Simulation summary

Calculations on AgMnS2 (#8) with r2SCAN yield an E above hull of 26 meV atom⁻¹, an E_coh of 3.60 eV per atom, a total density of states (TDOS) at E_F of 0.24 per eV per atom, an unenhanced Sommerfeld coefficient γ of 2.24 mJ/(mol K²) and a mass density of 5.03 g cm⁻³.